{"compound": "non-crystalline O-Hf (33.3 at.% Hf, balance O)", "system": "C_i defect", "method": "HSE06", "remark": "this method failed its lab check; a learned potential made the glass", "σ[ε(+4/+3)] over sites, level referenced to the VBM [eV]": 0.20, "σ[ε(+3/+2)] over sites, level referenced to the VBM [eV]": 0.26, "σ[ε(+2/+1)] over sites, level referenced to the VBM [eV]": 0.45, "σ[ε(-1/-2)] over sites, level referenced to the VBM [eV]": 0.33, "σ[ε(-2/-3)] over sites, level referenced to the VBM [eV]": 0.66, "σ[ε(-3/-4)] over sites, level referenced to the VBM [eV]": 0.49}
{"compound": "amorphous Si3N4", "system": "interstitial H", "method": "HSE06", "remark": "this method failed its lab check in oxides; a learned potential made the glass; the carrier often lies away from the defect", "σ[ε(+1/0)] over sites, level referenced to the VBM [eV]": 0.30, "σ[ε(0/-1)] over sites, level referenced to the VBM [eV]": 0.78}
{"compound": "non-crystalline O-Ti (33.3 at.% Ti, balance O)", "system": "Au_Ti defect", "method": "HSE06", "remark": "this method failed its lab check; a learned potential made the glass", "σ[ε(0/-1)] over sites, level referenced to the VBM [eV]": 0.12, "σ[ε(-1/-2)] over sites, level referenced to the VBM [eV]": 0.28, "σ[ε(-2/-3)] over sites, level referenced to the VBM [eV]": 0.24, "σ[ε(-1/-3)] over sites, level referenced to the VBM [eV]": 0.17}
{"compound": "non-crystalline O-Zr (33.3 at.% Zr, balance O)", "system": "As_O defect", "method": "HSE06", "remark": "this method failed its lab check; a learned potential made the glass", "σ[ε(+1/0)] over sites, level referenced to the VBM [eV]": 0.49, "σ[ε(0/-1)] over sites, level referenced to the VBM [eV]": 0.68, "σ[ε(+1/-1)] over sites, level referenced to the VBM [eV]": 0.57}
{"compound": "amorphous ZrSiO4", "system": "Ti on Zr's site", "method": "HSE06", "remark": "this method failed its lab check; a learned potential made the glass; the carrier often lies away from the defect", "σ[ε(-1/-2)] over sites, level referenced to the VBM [eV]": 0.21}
{"compound": "non-crystalline O-Al (40 at.% Al, balance O)", "system": "electrons trapped by the film itself", "method": "HSE06", "remark": "this method failed its lab check; a learned potential made the glass; often metastable", "σ[ε(0/-1)] over sites, level referenced to the VBM [eV]": 0.17}
{"compound": "non-crystalline O-Al-Hf (25 at.% Al and 12.5 at.% Hf, balance O)", "system": "Nb_Hf defect", "method": "HSE06", "remark": "this method failed its lab check; a learned potential made the glass", "σ[ε(+1/0)] over sites, level referenced to the VBM [eV]": 0.33, "σ[ε(0/-1)] over sites, level referenced to the VBM [eV]": 0.27}
{"compound": "amorphous La2Si2O7", "system": "Ce on La's site", "method": "HSE06", "remark": "this method failed its lab check; a learned potential made the glass", "σ[ε(+1/0)] over sites, level referenced to the VBM [eV]": 0.47}
{"compound": "amorphous InGaZnO4", "system": "Pd on In's site", "method": "HSE06", "remark": "this method failed its lab check; a learned potential made the glass", "σ[ε(+1/0)] over sites, level referenced to the VBM [eV]": 0.26, "σ[ε(0/-1)] over sites, level referenced to the VBM [eV]": 0.29}
{"compound": "non-crystalline O-Si-N (36.4 at.% Si and 18.2 at.% N, balance O)", "system": "Ni_Si defect", "method": "HSE06", "remark": "this method failed its lab check in oxides; a learned potential made the glass; HSE06 spreads holes too much in silica", "σ[ε(0/-1)] over sites, level referenced to the VBM [eV]": 0.69, "σ[ε(-1/-2)] over sites, level referenced to the VBM [eV]": 0.47}
{"compound": "non-crystalline O-Hf-Si (16.7 at.% Hf and 16.7 at.% Si, balance O)", "system": "Zr_Hf defect", "method": "HSE06", "remark": "this method failed its lab check; a learned potential made the glass", "σ[ε(+1/0)] over sites, level referenced to the VBM [eV]": 0.25, "σ[ε(0/-1)] over sites, level referenced to the VBM [eV]": 0.22}
{"compound": "amorphous La2Hf2O7", "system": "C on O's site", "method": "HSE06", "remark": "this method failed its lab check; a learned potential made the glass", "σ[ε(+1/-2)] over sites, level referenced to the VBM [eV]": 0.33}